Computed values

monoclinic CH<sub>5</sub>NO<sub>2</sub> (Pc, No. 7) by r2SCAN+D3(BJ) => longest C bond length in the first coordination shell 1.107 angstrom